tetragonal Gd4Si2O7Se3 (I4_1/amd, tetragonal), recoil-free γ-ray resonance absorption by gadolinium-155 by r2SCAN => mean IS (vs. SmPd3 source) 0.60 mm/s